First-principles data

* ZnGdTlSe3 (Cmcm): r²SCAN+rVV10 electric field gradient Vzz at Zn -3.50 ×10²¹ V/m², Zn-site field-gradient asymmetry parameter 0.24, magnitude of the Zn quadrupole coupling constant 10.3 MHz, maximum zinc nuclear quadrupole resonance (NQR) frequency 3.07 MHz
* GaN (0001)–Tl interface: DFT-r2SCAN interface energy per unit area 1.57 J m⁻²
* Al2CuCoIr2 (P4mm): PET-OMat-S (machine-learned potential) (remark: without LO-TO splitting) highest-frequency Γ mode without LO–TO splitting 406 cm⁻¹
* cubic Laves phase Fe2Lu, (100) facet, Lu-terminated, with 2 Fe beneath and, on the other side, terminated by 2 Fe, with Lu beneath: DFT-r2SCAN surface energy γ̄ (mean of top and bottom surfaces) 1.82 J m⁻², mean direction-averaged surface stress (tensile positive) 1.0 N/m